Cs3Ag2Cl3Br2 (I4/mmm) / DFT-PBEsol / volume of the conventional unit cell (20 atoms): 706.8 Å³
gallium aluminum nitride (GaAlN2) (P3m1, No. 156) / MACE-MPA-0 (machine-learned potential) / volume of the conventional unit cell: 44.81 Å³ / number of formula units Z: 1
lead zinc oxide (Pb3ZnO4) (Cm, No. 8) / rev-vdW-DF2 / volume of the conventional unit cell: 603.3 Å³ / number of formula units Z: 4 / volume per atom: 18.85 Å³
intermetallic CaPdGa4 (Cmcm, No. 63) / DFT (r2SCAN) / volume of the conventional unit cell (Z = 4): 442.7 Å³ / volume per atom: 18.44 Å³
ilmenite-type manganese metastannate (R-3, No. 148) / MACE-MPA-0 (machine-learned potential) / volume of the conventional unit cell (hexagonal axes): 377.6 Å³ / number of atoms in the cell: 30 / volume per atom: 12.59 Å³
magnesium cadmium oxide (MgCdO2) (Pmmn, No. 59) / DFT-PBEsol / volume of the conventional unit cell: 90.26 Å³ / number of formula units Z: 2
PF3 (Ama2) / r²SCAN+D3(BJ) / volume of the conventional unit cell: 260.4 Å³ / number of formula units Z: 4
H2·H2O (P41212, No. 92) / DFT (r2SCAN) / volume of the conventional unit cell (20 atoms): 145.2 Å³
Cd2ZnSeTe2 (Cmc21, No. 36) / hybrid DFT (HSE06) / volume of the conventional unit cell: 740.1 Å³ / number of formula units Z: 4
lanthanum iron tin carbide (La21Fe8Sn7C12) (Fm-3m, No. 225) / DFT (r2SCAN) / volume of the conventional unit cell: 4535 Å³ / number of atoms in the cell: 192
HoCrSi2O7 (Cmme, No. 67) / PBE+U / volume of the conventional unit cell (Z = 4): 473.0 Å³
nickel oxide (R-3m, No. 166) / HISS / volume of the conventional unit cell (hexagonal axes): 54.13 Å³ / number of atoms in the cell: 6
PoOCl2 (P21/m) / r²SCAN+rVV10 / volume of the conventional unit cell: 197.7 Å³ / number of formula units Z: 2
barite-type lead sulfate / vdW-DF3-opt2 / volume of the conventional unit cell (Z = 4): 318.2 Å³ / volume per atom: 13.26 Å³
Li2MnPtO4 (P2/c) / PBE+U / volume of the conventional unit cell (Z = 2): 164.2 Å³
GeSiO4 (F-43m, No. 216) / DFT-PBE / volume of the conventional unit cell (24 atoms): 461.9 Å³
magnesium ruthenium boride (MgRuB) (Fddd, No. 70) / DFT (r2SCAN) / volume of the conventional unit cell (48 atoms): 625.9 Å³
BaCu2O2 (I41/amd) / DFT-PBE / volume of the conventional unit cell (20 atoms): 339.7 Å³
lanthanum copper aluminum oxide (La4CuAl3O12) (R-3c, No. 167) / DFT (r2SCAN) / volume of the conventional unit cell (hexagonal axes, 120 atoms): 1332 Å³
YTaSe4 (P-4m2) / DFT-PBEsol / volume of the conventional unit cell: 141.8 Å³ / number of atoms in the cell: 6
L12 Pt3Ga (Pm-3m) / DFT-PBE / volume of the conventional unit cell (Z = 1): 61.22 Å³
TaNi4 (I4/m) / rev-vdW-DF2 / volume of the conventional unit cell: 118.8 Å³ / number of atoms in the cell: 10 / volume per atom: 11.88 Å³
B7N6As (I-4m2, No. 119) / GFN1-xTB (tight binding) / volume of the conventional unit cell: 197.7 Å³ / number of formula units Z: 2
SnPb3Se2Te2 (Cmmm) / DFT-PBEsol / volume of the conventional unit cell: 487.2 Å³ / number of formula units Z: 2